First-principles data

[r2SCAN] NiMo4V5 in #123: ΔEf = -0.10 eV per atom